When CsSrVF6 in Imma is calculated with r²SCAN+U, the mean field temperature is 3.9 K, the Curie Weiss temperature is -4.0 K, the magnon bandwidth is 1.0 meV, the fastest magnon speed is 0.57 km/s and the slowest magnon speed is 0.10 km/s.
When ZrWCr in Imma is calculated with r2SCAN meta-GGA (remark: The state that began with all its spins parallel has lost its moments, and lies 49 meV per spin above this order in r2SCAN, which is far less than parallel spins do in the model. So its spins don't follow the model, and none of these values can be relied on), the mean field temperature is 808 K, the Curie Weiss temperature is -740 K, the magnon bandwidth is 226 meV, the fastest magnon speed is 84 km/s and the slowest magnon speed is 52 km/s.
When LiBa$_5$Nb$_4$O$_{15}$ in R$\bar{3}$m is calculated with r2SCAN meta-GGA, the mean field temperature is 328 K and the Curie Weiss temperature is 328 K.
When Sr2NiRh in Amm2 is calculated with r2SCAN meta-GGA, the mean field temperature is 266 K and the Curie Weiss temperature is 179 K.
We ran r2SCAN meta-GGA on ZrTi$_2$Ge in Cmcm (remark: The state that began with all its spins parallel has lost its moments, and lies 13 meV per spin above this order in r2SCAN, which is far less than parallel spins do in the model. So its spins don't follow the model, and none of these values can be relied on) and found that its mean field temperature is 330 K and its Curie Weiss temperature is -93 K.
We ran r2SCAN meta-GGA on BaScCo4P4 in P4/mmm and found that its mean field temperature is 251 K and its Curie Weiss temperature is 250 K.
We ran r2SCAN meta-GGA on Ba$_3$ScSn$_2$O$_9$ in P$\bar{3}$m1 and found that its mean field temperature is 95 K, its Curie Weiss temperature is 95 K and its magnon bandwidth is 623 meV.
We ran r2SCAN meta-GGA on Sc$_2$Fe$_5$C$_4$ in Fmmm and found that its mean field temperature is 619 K, its Curie Weiss temperature is 309 K and its magnon bandwidth is 417 meV.
When Ti$_2$Fe$_2$Zn in Immm is calculated with r2SCAN meta-GGA, the mean field temperature is 687 K, the Curie Weiss temperature is 687 K and the magnon bandwidth is 362 meV.
We ran r2SCAN meta-GGA on BaMgMnTe3 in Cmcm and found that its mean field temperature is 188 K, its Curie Weiss temperature is -258 K, its magnon bandwidth is 23 meV, its fastest magnon speed is 16 km/s and its slowest magnon speed is 0.39 km/s.